compound & space group & method & result \\
\hline
Sn4B2O11 & P2, No. 3 & r2SCAN & volume of the unit cell (Z = 1) 194.8 Å³; volume per atom 11.46 Å³ \\
KMnTe2 & I-4m2 & PET-OMat-S (machine-learned potential) & conventional cell volume 266.5 Å³; number of atoms in the cell 8 \\
Nb3Mn2Ge3O & P63/mcm, No. 193 & r2SCAN & unit cell volume (Z = 2) 254.7 Å³ \\
Mn2Cu9Sb & P4/mmm, No. 123 & r2SCAN & unit cell volume 158.5 Å³; number of atoms in the cell 12; volume per atom 13.21 Å³ \\
YTaO4 (yttrium tantalate) & I41/amd, No. 141 & PBEsol & conventional cell volume (24 atoms) 347.1 Å³ \\
ordered K0.25Li1.75O & P-43m, No. 215 & PBE & unit cell volume 123.0 Å³; number of atoms in the cell 12; volume per atom 10.25 Å³ \\
CsIrTe2 & R-3m, No. 166 & r2SCAN & cell volume V (hexagonal axes, 12 atoms) 372.0 Å³ \\
Ta2WMo & P4/mmm & LAK & volume of the conventional unit cell (4 atoms) 69.78 Å³ \\
LuScTi2O7 & C2/m, No. 12 & SevenNet-l3i5 (machine-learned potential) & volume of the conventional unit cell (Z = 4) 611.2 Å³; volume per atom 13.89 Å³ \\
TaRhNi & P63/mmc, No. 194 & LDA & volume of the conventional unit cell 80.17 Å³; number of atoms in the cell 6 \\
Lu4FeSbO10 & Pm, No. 6 & r2SCAN+U & volume of the conventional unit cell 798.1 Å³; number of atoms in the cell 64 \\
BaAgBiSe3 & P21/m & SevenNet-l3i5 (machine-learned potential) & volume of the unit cell (Z = 2) 359.7 Å³ \\